Calculated properties

orthorhombic Hf3Pd4P3 (Pnma)
functional: r²SCAN
second-order elastic constant C11: 260 GPa
second-order elastic constant C12: 156 GPa
second-order elastic constant C13: 119 GPa
second-order elastic constant C22: 266 GPa
second-order elastic constant C23: 153 GPa
second-order elastic constant C33: 279 GPa

orthorhombic HfSnO4 (Pmn21)
functional: HSE06
aa component of the lattice thermal conductivity tensor at 300 K (phonon Boltzmann equation, DFT-HSE06): 34.01 W m⁻¹ K⁻¹
HSE06 phonon thermal conductivity in the b direction at 300 K from Boltzmann transport theory: 17.32 W m⁻¹ K⁻¹
lattice thermal conductivity along the c axis at 300 K (BTE, HSE06): 18.90 W m⁻¹ K⁻¹
thermal-conductivity-weighted median phonon mean free path at 300 K from HSE06 BTE calculations: 75.4 nm
HSE06-BTE average κ_lat at 300 K with no isotope scattering: 23.86 W m⁻¹ K⁻¹
proportion of heat-carrying phonon scattering due to 4-phonon interactions at 300 K (Peierls-Boltzmann equation, HSE06 hybrid functional): 3.7 %

tetragonal Tb2O2Te(103)/tetragonal LaOCl(001) stack
functional: r2SCAN+rVV10
work of separation per unit area: 0.759 J/m2
shortest interatomic distance across the interface: 2.73 Å
interface dipole potential: -0.355 eV

trigonal K2SrTe2 (P-3m1)
functional: r2SCAN+rVV10
modulus of elasticity in shear: 10 GPa
tensile modulus: 25 GPa

SrAuSi2P3 (P21/m)
functional: PBEsol
remark: doubtful
mean high-frequency relative permittivity: 11.94
n∞ (orientational average): 3.455

monoclinic YIn3S6 (P21/m), 600 K
functional: r²SCAN
phonon thermal conductivity along the a axis: 0.94 W m⁻¹ K⁻¹
lattice contribution to the b-axis thermal conductivity: 1.1 W m⁻¹ K⁻¹
lattice thermal conductivity along [001]: 0.66 W m⁻¹ K⁻¹

triclinic C24H26Cl2CoN4O16 (P-1)
functional: r2SCAN+rVV10
compression modulus: 16 GPa

orthorhombic Ba2ZnP2 (Cmc21)
functional: r2SCAN+rVV10
minimum zinc–phosphorus bond distance d_min: 2.39 Å
minimum barium–phosphorus bond distance d_min: 3.20 Å

β-silicon nitride, (O_N + O_N) complex
functional: HSE06
metastable charge-state transition level (+2/+1) referenced to the VBM: 3.80 eV
metastable charge-state transition level (+2/+1) under the CBM: 1.97 eV
metastable charge-state transition level (+1/0) referenced to the VBM: 2.31 eV
metastable charge-state transition level (+1/0) under the CBM: 3.46 eV
metastable charge-state transition level (0/−1) referenced to the VBM: 4.55 eV
metastable charge-state transition level (0/−1) under the CBM: 1.23 eV

cubic NiGaSn (F-43m)
functional: LDA
cell volume per atom: 16.5 A^3/atom

TcO3F (P21/c)
functional: r2SCAN+rVV10
layer height h from lowest to highest nucleus: 4.65 Å
stacking period per layer in the parent crystal: 5.67 Å
closest interlayer contact distance: 2.91 Å

rhombohedral AgBiIn4S8 (R3m)
functional: HSE06 + SOC
600 K thermoelectric power (TEP) without doping: -376 uV/K
900 K thermoelectric power (TEP) without doping: -263 uV/K

K2OsBr6 (C2/m)
functional: r2SCAN+rVV10
mh* (∥ b): 1.4 m0
hole effective mass along the c axis: 1.6 m0

triclinic Y3InO (P1)
functional: r2SCAN+rVV10
spontaneous magnetization: 0.089 T
electron spin polarisation at εF: 40 %

trigonal HfV3C2N2 (P3m1)
functional: LDA
density of electronic states g(E) within roughly 0.2 eV on either side of the Fermi level: 0.721 states/eV per atom

monoclinic ScGaAl2O6 (C2/c), 300 K
functional: r²SCAN
frequency below which phonons contribute 50% of κL: 84 cm-1
frequency below which phonons contribute 90% of κL: 251 cm-1